Computed values

VOF2 [P1] was studied in r2SCAN+U, where its hull distance equals 33 meV per atom and its density equals 3.49 g cm⁻³. As measured, VOF2 (phase not stated) has a density of 3.396 g/cm³ (293 K, pycnometry).

Li2HgP4O12 [P21/c] was studied in r2SCAN meta-GGA, where its hull distance equals 0.0 meV per atom, its cohesive energy equals 4.89 eV/atom, its density equals 3.88 g cm⁻³ and its formation energy with SOC equals -2.191 eV/atom.

Within r2SCAN+rVV10, rhombohedral BaCaPI [R3m] is found to have a hull distance of 27 meV per atom, a cohesive energy of 4.01 eV/atom, a density of 4.06 g cm⁻³ and a formation energy with SOC of -1.646 eV/atom.

Within r2SCAN+rVV10, triclinic La$_{10}$Re$_{2}$Br$_{15}$ [P$\bar{1}$] is found to have a hull distance of 25 meV per atom, a cohesive energy of 4.71 eV/atom, a density of 5.13 g cm⁻³ and a formation energy with SOC of -1.716 eV/atom.

Within r2SCAN meta-GGA, CaBe2N2 [I4/mcm] is found to have a hull distance of 0.0 meV per atom, a cohesive energy of 5.13 eV/atom and a density of 2.73 g cm⁻³.

trigonal BaZr(AsO$_{4}$)$_{2}$ [P$\bar{3}$] was studied in r2SCAN meta-GGA, where its hull distance equals 14 meV per atom, its cohesive energy equals 5.39 eV/atom and its density equals 4.47 g cm⁻³.

Within r2SCAN+U, monoclinic Ra$_{2}$CaNpO$_{6}$ [C2/m] is found to have a hull distance of 0.0 meV per atom and a density of 8.18 g cm⁻³.

FePtAs6 [C2/m] was studied in r2SCAN meta-GGA, where its hull distance equals 0.0 meV per atom, its cohesive energy equals 3.75 eV/atom, its density equals 7.84 g cm⁻³ and its formation energy with SOC equals -0.302 eV/atom.